Calculated properties

Formula, Space group, experimental value, Theory, E_f [eV atom⁻¹]
tetragonal CdCu₂S₂, I4/mmm, -, r2SCAN meta-GGA, -0.2
Sr2Br3, P63mc, -, r2SCAN meta-GGA, -2.1
Ni3S2, R32, "formation enthalpy = -216.3 kJ/mol (hexagonal, 298 K)", r2SCAN meta-GGA, -0.4
trigonal Mo₂S₃Te, P3m1, -, PBE+D3(BJ), -0.8
orthorhombic Ca₂CoTcO₅, Pnma, -, r2SCAN meta-GGA, -2.3
triclinic BiAl₄Se₅, P1, -, r²SCAN+rVV10, -0.8
Sr2Zr2TeSe5, P21/m, -, r²SCAN+D3, -1.8
MgCd3Te4, Cm, -, DFT (PBEsol), -0.5
cubic Sr₃CaS₄, Pm3̄m, -, DFT (PBEsol), -2.2
Cs2Se3, Cmc21, -, r2SCAN meta-GGA, -1.0
rock salt HfC, -, "formation enthalpy = -225.9 kJ/mol (cubic, 298 K)", PET-OMat-S (machine-learned potential), -1.0
monoclinic CoF₃, C2/c, CoF3 (R-3c): formation enthalpy = -790 kJ/mol (298 K), r²SCANh, -2.3